{"compound": "body-centered cubic vanadium", "method": "r²SCAN", "volume of the unit cell [Å³]": 26.52, "number of atoms in the cell": 2}
{"compound": "GaSb₃Se₂Te₄", "space_group": "Cm", "method": "vdW-DF-cx", "volume of the unit cell [Å³]": 596.5, "number of formula units Z": 2}
{"compound": "Zr₂O", "space_group": "P4₂/mnm", "method": "rMS-RPBEl", "volume of the unit cell (6 atoms) [Å³]": 96.82}
{"compound": "Mn₃Co₂PtIr₂", "space_group": "Fmm2", "method": "r²SCAN", "remark": "not the ground state; doubtful: the cells may be in different spin or electronic states, so their differences needn't come from the stated change", "volume of the unit cell [Å³]": 433.9, "number of formula units Z": 4, "volume per atom [Å³]": 13.56}
{"compound": "SrRu₂As₂", "space_group": "I4/mmm", "method": "HSEsol", "volume of the unit cell [Å³]": 186.9, "number of atoms in the cell": 10}
{"compound": "Ca₂ZrPtO₆", "space_group": "C2/m", "method": "PBE", "volume of the unit cell (Z = 2) [Å³]": 248.0, "volume per atom [Å³]": 12.40}
{"compound": "rocksalt germanium telluride", "method": "LAK", "volume of the unit cell (8 atoms) [Å³]": 228.0}
{"compound": "La₂Pd₅Pt₃Al₆", "space_group": "Pm", "method": "SevenNet-0 (machine-learned potential)", "volume of the unit cell (Z = 1) [Å³]": 289.8, "volume per atom [Å³]": 18.11}
{"compound": "Ni₃CuO", "space_group": "Pm-3m", "method": "PBEsol", "volume of the unit cell (5 atoms) [Å³]": 51.58}
{"compound": "Tl₂Hg(SeO₃)₂", "space_group": "R-3m", "method": "r²SCAN", "volume of the unit cell (hexagonal axes, Z = 3) [Å³]": 574.9}
{"compound": "Zr₅NiPt₂", "space_group": "P-4m2", "method": "SevenNet-0 (machine-learned potential)", "volume of the unit cell [Å³]": 150.2, "number of formula units Z": 1, "volume per atom [Å³]": 18.78}
{"compound": "niobium nitride", "space_group": "P6₃mc", "method": "r²SCAN", "volume of the unit cell (4 atoms) [Å³]": 52.47}